Calculated properties

Q: What does r2SCAN+rVV10 give for the (102) surface of Cd2SeS in I-42d (ending in Cd2SeS over Cd2SeS)?
A: The surface relaxation Δz of the outer Cd atoms (relative to the slab center, outward positive) is -0.49 Å, the surface relaxation Δz of the outer Se atoms (relative to the slab center, outward positive) is 0.24 Å and the surface relaxation Δz of the outer S atoms (relative to the slab center, outward positive) is 0.13 Å.

Q: What does r²SCAN give for Sc$_{5}$Ge$_{4}$ in C2/m?
A: The plasma frequency ω$_{p}$ is 2.00 eV, the rms Fermi velocity ⟨v_F²⟩^(1/2) is 2.82 ×10⁵ m/s, the electrical resistivity times electron MFP is 37.3 ×10⁻¹⁶ Ω m², the ω$_{p}$,min is 1.62 eV, the maximum plasma frequency is 2.58 eV and the ρλ product along the best axis is 22.7 ×10⁻¹⁶ Ω m².

Q: What does r²SCAN give for SnNiSc in P$\bar{6}$2m?
A: The Fermi-level density of states g(E$_{F}$) in the presence of SOC is 0.29 per eV per atom.

Q: What does r²SCAN give for MnNb$_{3}$Ta$_{4}$ in P4/mmm?
A: The CIELAB lightness L* is 80, the a* coordinate in CIELAB color space is 1, the CIELAB b* (+ yellow, − blue) is 4 and the metric chroma C*$_{ab}$ is 4.